DFT results

Q: What does WC give for cubic ScAgLi₂ [Fm-3m]?
A: The unit cell volume is 269.8 Å³ and the number of atoms in the cell is 16.